DFT results

| Compound | Case | Method | Remark | Zero-phonon line for electron capture in charge state -1 [eV] | Relaxation energy for electron capture in charge state -1 [eV] | ⟨ħω⟩ (e⁻ capture, initial q = -1) [meV] | Lower limit of the Huang-Rhys parameter for electron capture at q = -1 | Classical electron capture barrier ΔEb (initial charge -1) [eV] | Peak emission energy Eem for electron capture at charge -1 (if radiative) [eV] |
|---|---|---|---|---|---|---|---|---|---|
| beta-silicon nitride | Zn-for-Si substitution (ZnSi) | DD-RSH-CAM | further charges may be stable | 4.57 | 1.00 | 92 | 11.0 | 3.16 | 3.56 |